Within r²SCAN, Ba2IrO6 [#186] (remark: metallic, and in good metals electrons carry most of the heat) is found to have a ratio of bulk modulus to shear modulus of 2.35, a speed of longitudinal sound waves of 4.10 km s⁻¹, a transverse elastic wave velocity vt of 2.13 km s⁻¹, a mean sound speed of 2.39 km s⁻¹, a Debye temperature TD of 290 K and a κ_min of 0.78 W/(m·K). Tl4BiSb3 [#139] was studied in r2SCAN+D3(BJ) (remark: doubtful: it relaxed to a cell whose proportions differ from the given one's by over 8%), where its lowest ω_opt(Γ) (< 0 if imaginary) equals -110.2 cm-1. Cu3ZrO4 [#1] was studied in r²SCAN, where its net magnetization equals 0.0 μ_B/atom. Within r2SCAN+U, CrV2O6 [Pc] is found to have a width of the fully spin-polarized energy window below the VBM of 1.03 eV and an energy of the other spin channel's band edge above the conduction band minimum of 0.45 eV. CaTe2 [#140] was studied in r2SCAN+rVV10, where its linear pressure coefficient of Eg equals -19.2 meV/GPa, its calculated derivative of the band gap with respect to ln V equals 0.77 eV, its calculated hydrostatic deformation potential of the lowest direct gap (dE/d ln V) equals -0.34 eV and its bulk modulus equals 40.1 GPa. BaTa6O16 [#38] was studied in r²SCAN, where its na equals 2.401, its refractive index nb (E ∥ b) equals 2.126 and its nc equals 2.196. V6Mo5Fe [#71] was studied in r²SCAN, where its formation energy per atom equals -0.1 eV/atom. Within r2SCAN+rVV10 with HSE06 band edges, a Mg-on-In substitution (MgIn) in InAsSe3 [#36] (growth conditions most conducive to defect formation) is found to have a formation energy (EF = Eg/2) of 0.12 eV. The (010) facet of orthorhombic gallium iron oxide (O termination above a half-occupied layer of O and Fe) was studied in r2SCAN+U, where its surface energy equals 1.4 J/m^2. Ni4O(PO4)2 [#14] was studied in r2SCAN+U, where its E above hull equals 38 meV/atom and its calculated density equals 4.67 g cm⁻³. Ca2AuO2Cl [#166] was studied in r²SCAN, where its me* equals 0.65 m₀. Na2Li2Sr2CaSi2N6 [#8] was studied in r²SCAN, where its calculated electronic band gap equals 2.4 eV. The (001) facet of Na2CaPd2 [#139] was studied in r²SCAN, where its surface energy equals 0.1 J/m^2. Within HSE, a Ga-on-Nb substitution (GaNb) in glassy Nb28.57O71.43 (at.%) (site average) (remark: this method failed its lab check; a learned potential made the glass) is found to have a (0/-1) level relative to the valence band maximum of 2.47 eV, a (0/-1) level's depth below the conduction band minimum of 1.84 eV, a (-1/-2) level relative to the valence band maximum of 1.16 eV, a (-1/-2) level's depth below the conduction band minimum of 3.15 eV, a (0/-2) level relative to the valence band maximum of 1.81 eV and a (0/-2) level's depth below the conduction band minimum of 2.50 eV. NbPdP2 [#62] was studied in r²SCAN, where its ε1 at 633 nm equals 3.1 and its Im(ε) at 633 nm equals 20. MnPt4Li3 [#47] was studied in MACE-MPA-0 (machine-learned potential), where its bulk modulus K equals 105 GPa. Within r²SCAN, Y3Ag2Ga4 [#12] is found to have an optical reflectivity R at 450 nm of 46 %, an optical reflectivity R at 550 nm of 51 %, an optical reflectivity R at 633 nm of 55 % and an optical reflectivity R at 650 nm of 56 %. KBaMo6Te6 [#174] was studied in r2SCAN+SOC (remark: doubtful), where its D(E) averaged from about 0.4 eV below to about 0.4 eV above EF equals 0.278 states/eV per atom. Within r2SCAN+rVV10, CsAg2SbCl6 [#146] is found to have a density-of-states mass of conduction electrons of 3.1 m₀, a conduction band effective density of states Nc at room temperature of 1.4e+20 cm⁻³, an energy offset of the second conduction band from the first of 0.22 eV, a mh of 1.8 m₀, a density of states effective mass of holes of 6.5 m₀ and a NV (300 K) of 4.2e+20 cm⁻³. Within HSE06 + SOC, PdGeS [#29] is found to have an intrinsic Seebeck coefficient at room temperature of -343 uV/K, an intrinsic Seebeck coefficient at 600 K of -198 uV/K and an intrinsic Seebeck coefficient at 900 K of -143 uV/K. Within r2SCAN + SOC, Zr2SeS3 [#31] (remark: The undoped crystal's own electrons and holes change the coefficient by 10 μV/K or more up to 10¹⁸ per cm³ at 900 K, and the second set's often at heavier doping and lower temperature too. Those values hang on the gap, and on giving electrons and holes the same relaxation time. r2SCAN usually makes a gap too narrow. HSE06 gives these bands a gap of 1.45 eV) is found to have an electrical conductivity per relaxation time σ/τ of the undoped material at 600 K of 0.00048 ×10¹⁸ per Ω m s and an electrical conductivity per relaxation time σ/τ of the undoped material at 900 K of 0.027 ×10¹⁸ per Ω m s. Within r²SCAN, the (111) facet of V2RhIr5 [#123] is found to have a work function of 4.8 eV. An In-on-Al substitution (InAl) (site 1 of 3) in Pt2NiAl3 [#160] (1 in every 12 substituted) was studied in r²SCAN, where its unit-cell parameter a equals 4.076 Å, its cell parameter along the c axis equals 21.00 Å, its mean dopant–neighbour distance over the 4 closest atoms equals 2.623 Å and its ΔV/V (per-atom volumes) equals 2.035 %. Within r²SCAN, Co substituting for Fe in RbFe2Te3 [C2221] (1 in 8) is found to have an electron spin polarization in an energy window around EF of 10.44 %, a net magnetic moment of the simulation cell (spin only) of 1.081 μ_B and a maximum local spin moment of 3.303 μ_B.